DFT results

DFT-HSE06 predicts that monoclinic Ba2Ag2Cd2S5 (space group C2/m, no. 12) has a computed band gap of 2.05 eV.